crystal & symmetry & functional & result \\
\hline
Li5CuO3 & Cccm & DFT (r2SCAN) & cell volume (36 atoms) 316.4 Å³; volume per atom 8.790 Å³ \\
PbMg(CO3)2 & R-3 & rev-vdW-DF2 & cell volume (hexagonal axes, 30 atoms) 352.8 Å³ \\